Calculated properties

Formula; Symmetry; Theory; Result
niobium indium carbide MAX phase; P63/mmc; r²SCAN; "conventional cell volume 126.5 Å³; number of atoms in the cell 8"
GeSb2Se2Te2; Imm2; GGA-PBE; unit cell volume (Z = 2) 437.5 Å³